1. HfCuAsSe (space group P3m1, no. 156), start: HSE06: G0W0@HSE06 least direct gap by G0W0 from HSE06 1.13 eV, excess of the least direct gap over the band gap by G0W0 from HSE06 0.61 eV
2. YIrW₃O₁₂ (space group R3̄, no. 148), start: HSE06: G0W0@HSE06 least direct gap by G0W0 from HSE06 4.81 eV, excess of the least direct gap over the band gap by G0W0 from HSE06 0.02 eV